Simulation summary

Crystal  Space group  Theory  Result
AcCoTcO6  P312  r2SCAN+U  nearest neighbours (Co–O) 1.89 Å; nearest neighbours (Tc–O) 1.91 Å; nearest neighbours (Ac–O) 2.53 Å
La7GaCl12  R-3  r2SCAN+rVV10  nearest neighbours (La–Cl) 2.88 Å; nearest neighbours (La–Ga) 2.98 Å
Sr2RhZn2  C2/m  r2SCAN meta-GGA  nearest neighbours (Rh–Zn) 2.55 Å; nearest neighbours (Sr–Zn) 3.12 Å
LaPdAu4  P-6m2  r2SCAN meta-GGA  nearest neighbours (Au–Au) 2.75 Å; nearest neighbours (Pd–Au) 2.81 Å; nearest neighbours (La–Au) 3.19 Å
Cu5Zn6  Immm  r2SCAN meta-GGA  nearest neighbours (Cu–Zn) 2.45 Å
MnGeOSe  P4/nmm  r2SCAN+rVV10  nearest neighbours (Ge–O) 1.69 Å; nearest neighbours (Mn–O) 1.95 Å; nearest neighbours (Mn–Se) 2.66 Å
Cs2CrAs2  Ibam  r2SCAN+rVV10  nearest neighbours (Cr–As) 2.41 Å; nearest neighbours (Cs–As) 3.65 Å
EuRuOsP2  I-4m2  r2SCAN meta-GGA  nearest neighbours (Os–P) 2.32 Å; nearest neighbours (Ru–P) 2.32 Å; nearest neighbours (Eu–P) 3.25 Å
K3CuTe2  R-3c  r2SCAN+rVV10  nearest neighbours (Cu–Te) 2.42 Å; nearest neighbours (K–Te) 3.47 Å
Mn2FeSnO6  P1  r2SCAN+U  nearest neighbours (Fe–O) 1.92 Å; nearest neighbours (Mn–O) 1.94 Å; nearest neighbours (Sn–O) 2.01 Å
GeO2  Cc  r2SCAN meta-GGA  nearest neighbours (Ge–O) 1.73 Å
Eu2Si  Pnma  r2SCAN meta-GGA  nearest neighbours (Eu–Si) 3.05 Å
Ba2Sr3Ge3Si4  P-62m  r2SCAN meta-GGA  nearest neighbours (Si–Si) 2.42 Å; nearest neighbours (Ge–Si) 2.53 Å; nearest neighbours (Sr–Si) 3.21 Å; nearest neighbours (Ba–Ge) 3.57 Å
GaBi  P-1  r2SCAN+rVV10  nearest neighbours (Ga–Bi) 2.87 Å
RbSrHgBi  F-43m  r2SCAN+rVV10  nearest neighbours (Rb–Bi) 3.58 Å; nearest neighbours (Rb–Hg) 3.58 Å; nearest neighbours (Sr–Hg) 3.58 Å
Ni3GeAs  Pmmn  r2SCAN meta-GGA  nearest neighbours (Ni–As) 2.30 Å; nearest neighbours (Ni–Ge) 2.31 Å
BaS3O9  P21  r2SCAN meta-GGA  nearest neighbours (S–O) 1.44 Å; nearest neighbours (Ba–O) 2.68 Å
Rb2MnFeH6  P-3m1  r2SCAN meta-GGA  nearest neighbours (Fe–H) 1.64 Å; nearest neighbours (Mn–H) 1.95 Å; nearest neighbours (Rb–H) 2.95 Å
Rb3HCl2  P-3m1  r2SCAN+rVV10  nearest neighbours (Rb–H) 3.06 Å; nearest neighbours (Rb–Cl) 3.25 Å
Ni7Sn2GeAs2  I4/mmm  r2SCAN meta-GGA  nearest neighbours (Ni–As) 2.29 Å; nearest neighbours (Ni–Ge) 2.51 Å; nearest neighbours (Ni–Ni) 2.51 Å; nearest neighbours (Ni–Sn) 2.58 Å
Mg6PtZn  I4/mmm  r2SCAN meta-GGA  nearest neighbours (Mg–Pt) 2.76 Å; nearest neighbours (Mg–Zn) 2.76 Å; nearest neighbours (Mg–Mg) 3.02 Å
AgTe5  Cmcm  r2SCAN+rVV10  nearest neighbours (Ag–Te) 2.90 Å; nearest neighbours (Te–Te) 3.00 Å
Ni4SbAs  Imma  r2SCAN meta-GGA  nearest neighbours (Ni–As) 2.29 Å; nearest neighbours (Ni–Sb) 2.54 Å
Y3CoIn3Si2  P-62m  r2SCAN meta-GGA  nearest neighbours (Co–In) 2.75 Å; nearest neighbours (In–Si) 2.78 Å; nearest neighbours (Y–Co) 2.90 Å